{"compound": "CaNi5N4", "space_group": "P-1", "method": "r2SCAN", "formation energy [eV/atom]": -0.15}
{"compound": "tetragonal TaW₁₀Mo₃As", "space_group": "P4mm, No. 99", "method": "r2SCAN", "formation energy [eV/atom]": -0.05}
{"compound": "orthorhombic Sr₄V₃O₁₀", "space_group": "Immm, No. 71", "method": "r²SCAN+U", "formation energy [eV/atom]": -2.97}
{"compound": "tetragonal Ba₂Os₃IrB₄", "space_group": "P4̄m2, No. 115", "method": "r2SCAN", "formation energy [eV/atom]": -0.35}
{"compound": "trigonal Ag₂InGaO₄", "space_group": "P3̄m1, No. 164", "method": "MS-B86bl", "formation energy [eV/atom]": -0.99}
{"compound": "orthorhombic La₅AuSe₄", "space_group": "Immm, No. 71", "method": "r²SCAN+rVV10", "formation energy [eV/atom]": -1.97}
{"compound": "tetragonal BaMnGa₂Ge", "space_group": "P4/mmm, No. 123", "method": "r2SCAN", "formation energy [eV/atom]": -0.27}
{"compound": "La3FeWO6S3", "space_group": "P63/m", "method": "r2SCAN", "formation energy [eV/atom]": -2.70}